Sr2RhO5 (P21/c)
functional: r2SCAN meta-GGA
mass per unit volume: 5.55 g/cm^3
energy above the convex hull of competing phases: 3 meV/atom
cohesive energy of the solid: 4.85 eV per atom

MoPd (P-3m1, No. 164)
functional: r2SCAN meta-GGA
mass per unit volume: 11.05 g/cm^3
energy above the convex hull of competing phases: 134 meV/atom
cohesive energy of the solid: 4.79 eV per atom
Fermi-level density of states: 0.90 per eV per atom

Li4YbZn (P-6m2)
functional: r2SCAN meta-GGA
mass per unit volume: 3.66 g/cm^3
energy above the convex hull of competing phases: 87 meV/atom
cohesive energy of the solid: 1.68 eV per atom
Fermi-level density of states: 0.72 per eV per atom

tin ditelluride (SnTe$_{2}$) (P-3m1, No. 164)
functional: vdW-DF-cx
mass per unit volume: 6.78 g/cm^3
energy above the convex hull of competing phases: 58 meV/atom
Fermi-level density of states: 0.54 per eV per atom

La$_{3}$Mg$_{7}$Tl$_{4}$ (C2/m, No. 12)
functional: r2SCAN meta-GGA
mass per unit volume: 6.30 g/cm^3
energy above the convex hull of competing phases: 10 meV/atom
cohesive energy of the solid: 2.63 eV per atom
Fermi-level density of states: 0.42 per eV per atom

orthorhombic YFeO3 (Pnma)
functional: r2SCAN meta-GGA
mass per unit volume: 5.71 g/cm^3
energy above the convex hull of competing phases: 0 meV/atom
cohesive energy of the solid: 6.27 eV per atom
experimental value: density = 5.667 g/cm³ (perovskite, from unit-cell volume)

Na$_{2}$Zn$_{2}$Al$_{7}$P$_{9}$ (R3m, No. 160)
functional: r2SCAN+rVV10
mass per unit volume: 2.68 g/cm^3
energy above the convex hull of competing phases: 22 meV/atom
cohesive energy of the solid: 3.85 eV per atom

glassy Bi-Nb-O (cation ratio Bi:Nb = 59:41)
functional: r2SCAN+rVV10
remark: a learned potential made the glass
mass density ρ$_{m}$: 6.983 g/cm^3
elastic modulus: 63.212 GPa
average cation CN: 5.672
bond length averaged over all bonds: 2.184 Å
formation energy relative to the pure elements: -2.105 eV per atom

glassy indium-antimony-tellurium-selenium (10 at.% In, 25 at.% Sb, 49 at.% Te and 16 at.% Se)
functional: r2SCAN+rVV10
remark: a learned potential made the glass
mass density ρ$_{m}$: 5.718 g/cm^3
elastic modulus: 22.189 GPa
average number of nearest neighbors per atom: 2.833
bond length averaged over all bonds: 2.827 Å
formation energy relative to the pure elements: -0.122 eV per atom

glassy IGTO (In:Ga:Sn = 63:29:8)
functional: r2SCAN+rVV10
remark: a learned potential made the glass
dens.: 6.44 g/cm^3

melt-quenched amorphous molybdenum-nickel (65 at.% Mo and 35 at.% Ni)
functional: r2SCAN meta-GGA
remark: a learned potential made the glass
dens.: 9.80 g/cm^3

calcium scandate (CaSc$_{2}$O$_{4}$) (Pnma, No. 62)
functional: SCAN
mass per unit volume: 3.95 g/cm^3
experimental value: density = 3.89 g/cm³

ScTi3Mn8 (R3m)
functional: r2SCAN meta-GGA
mass per unit volume: 5.90 g/cm^3
cohesive energy of the solid: 3.75 eV per atom
Fermi-level density of states: 0.63 per eV per atom

glassy In-Ge-Si-O (cation ratio In:Ge:Si = 51:26:23)
functional: r2SCAN+rVV10
remark: a learned potential made the glass
dens.: 5.10 g/cm^3

ordered LaTe$_{0.75}$S$_{0.25}$ (R-3m, No. 166)
functional: r2SCAN meta-GGA
mass per unit volume: 6.31 g/cm^3
energy above the convex hull of competing phases: 16 meV/atom
cohesive energy of the solid: 5.16 eV per atom
Fermi-level density of states: 0.56 per eV per atom

glassy Si$_{23.4}$Mg$_{20.7}$O$_{33}$N$_{22.9}$
functional: r2SCAN+rVV10
remark: a learned potential made the glass
dens.: 2.90 g/cm^3